Calculated properties

La2GaAlO6 in R-3 | r²SCAN | cell volume V (hexagonal axes, 30 atoms): 340.2 Å³ | volume per atom: 11.34 Å³
CaMnCl6 in R-3 | GGA-PBEsol | volume of the conventional unit cell (hexagonal axes): 553.3 Å³ | number of formula units Z: 3 | volume per atom: 23.05 Å³